First-principles data

## monolayer HgI2 stacked on monolayer In2Se3-tet
r2SCAN+rVV10 with HSE06 band edges results
electron barrier from the lower sheet into the upper: 0.104 eV

## CuAlSi2As4 in Pc
DFT (r2SCAN) results
electronic permittivity by r2SCAN: 11.72

## rhombohedral silver metaniobate (AgNbO3) in #161
DFT (r2SCAN) results
field gradient Vzz (Ag): 4.31 ×10²¹ V/m²
field gradient's asymmetry (Ag): 0.00
field gradient Vzz (Nb): 2.29 ×10²¹ V/m²
field gradient's asymmetry (Nb): 0.00
quadrupole coupling size (Nb): 17.7 MHz
highest NQR line (Nb): 2.95 MHz

## diaspore (aluminium oxide hydroxide), positive charge carriers (holes)
HSE06+SOC results
highest power factor over relaxation time (300 K): 8.9 ×10¹⁰ W/(m K² s)
highest power factor over relaxation time (600 K): 25 ×10¹⁰ W/(m K² s)
highest power factor over relaxation time (900 K): 41 ×10¹⁰ W/(m K² s)

## monoclinic BaRh2Si2 in #14
DFT (r2SCAN) results
states at the Fermi level per eV per atom of its element (Ba 5d): 0.35
states at the Fermi level per eV per atom of its element (Rh 4d): 0.27
states at the Fermi level per eV per atom of its element (Si 3p): 0.25

## CsK2CaBr5 in Immm
r2SCAN+rVV10 shifted to the HSE06 gap results
refractive index at long wavelengths: 1.65
electronic permittivity: 2.74
refractive index at 589 nm: 1.68
birefringence at long wavelengths: 0.011
birefringence at 589 nm: 0.012
Abbe number: 36

## Ruddlesden-Popper Ba2PbO4 in I4/mmm
DFT (r2SCAN) results
gap slope with pressure: 29.8 meV/GPa
computed gap slope with log volume: -2.88 eV
computed least direct gap slope with log volume: -5.29 eV
hydrostatic bulk modulus: 96.7 GPa

## tetragonal CsRb2CdH5 in #140, hydrogen-site vacancy, 4c site (0, 0, 0)
r2SCAN with HSE06 band edges results
remark: further charges may be stable
zero phonon line (hole capture at charge 0): 2.56 eV
relaxation energy (hole capture at charge 0): 0.55 eV
mean phonon energy (hole capture at charge 0): 71 meV
classical barrier to nonradiative capture (hole capture at charge 0): 1.83 eV
emission peak if radiative (hole capture at charge 0): 2.01 eV
emission width at 300 K (hole capture at charge 0): 0.50 eV

## Na3Ag3As2 in R-3m
DFT (r2SCAN) results
formation energy: -0.3 eV per atom

## tetragonal CsKRb2Mg4Sb4 in #107
DFT (PBEsol) results
volume: 33 Å³ per atom

## orthorhombic YBO2Se in #36, yttrium-site vacancy, in the growth environment that most promotes this defect
r2SCAN with HSE06 band edges results
formation energy with Fermi level at valence band top (charge +1): 2.90 eV
formation energy with Fermi level at valence band top (charge 0): 4.40 eV
formation energy with Fermi level at valence band top (charge -1): 4.97 eV
formation energy with Fermi level at valence band top (charge -2): 5.71 eV
formation energy with Fermi level at valence band top (charge -3): 7.59 eV

## triclinic C17H11N2O4Re in #2
r2SCAN+rVV10 results
formation energy: -0.2 eV per atom